Simulation summary

We ran PBE on Sc$_3$InN$_4$ (space group I4/mmm) and found that its cell volume per atom is 12 Å^3/atom.